Crystal  Symmetry  Method  Result
HfSSe  P2/m  optB88-vdW  unit cell volume 142.2 Å³; number of atoms in the cell 6; volume per atom 23.69 Å³
zinc blende GaSb  -  PBE+SOC  unit-cell volume 244.8 Å³; number of atoms in the cell 8; volume per atom 30.59 Å³
In₄ZnAs₄S  R3m  r²SCAN  conventional cell volume (hexagonal axes) 807.5 Å³; number of formula units Z 3
spinel Cu₂GeO₄  I4₁/amd  r²SCAN+U  unit-cell volume 287.0 Å³; number of atoms in the cell 28
ScNi3B2  P6/mmm  r²SCAN  unit cell volume (6 atoms) 61.80 Å³
Mg₂LaAs₂  P3̄m1  r²SCAN  unit-cell volume (5 atoms) 120.5 Å³
BiRbS₂  R3m  PET-OMat-S (machine-learned potential)  unit cell volume (hexagonal axes, Z = 3) 354.6 Å³; volume per atom 29.55 Å³
Co₂Mn₃  P4₁32  r²SCAN  unit-cell volume 258.8 Å³; number of formula units Z 4